Simulation summary

PBEsol+DMFT predicts that Co2Pt3 [C2/m] has an electronic heat capacity coefficient γ of 75.75 mJ/(mol K²).

PBEsol+DMFT predicts that a (10-10)-oriented CoFe3Ta2 surface [P63/mmc, #194] (thickness t = 8.1 Å) has an electronic heat capacity coefficient γ of 76.92 mJ/(mol K²).

PBEsol+DMFT predicts that Hf2S2Se4V [Cm, #8] (under biaxial strain of -1% in the (001) plane) has an electronic heat capacity coefficient γ of 31.707 mJ/(mol K²).

PBEsol+DMFT predicts that AgCoHf4 [P4/mmm, #123] has an electronic heat capacity coefficient γ of 15.984 mJ/(mol K²).

PBEsol+DMFT predicts that PtSe6V2 [C2/m, #12] has an electronic heat capacity coefficient γ of 35.406 mJ/(mol K²).

PBEsol+DMFT predicts that a (110)-oriented slab of SnTi3 (thickness of about 10 Å, with substitution of the outermost Sn by Si) has an electronic heat capacity coefficient γ of 15.332 mJ/(mol K²).

PBEsol+DMFT gives AgCo2S4 [Fd-3m, #227] (at 7.5 GPa) an electronic heat capacity coefficient γ of 10.129 mJ/(mol K²).

PBEsol+DMFT predicts that Cr2NPtW [P4/mmm, #123] has an electronic heat capacity coefficient γ of 37.790 mJ/(mol K²).

PBEsol+DMFT predicts that Al4Co4Ir2NiPtTi4 [I-42m, #121] (+2% [001] uniaxial strain, lateral dimensions fixed) has an electronic heat capacity coefficient γ of 71.63 mJ/(mol K²).

PBEsol+DMFT predicts that Cu2LaO6Pr [R-3, #148] (periodic 2/2 multilayer) has an electronic heat capacity coefficient γ of 6.78 mJ/(mol K²).

PBEsol+DMFT gives RhAl8 [I4/mmm] an electronic heat capacity coefficient γ of 11.106 mJ/(mol K²).

PBEsol+DMFT gives WCr4 [I4/m] an electronic heat capacity coefficient γ of 9.455 mJ/(mol K²).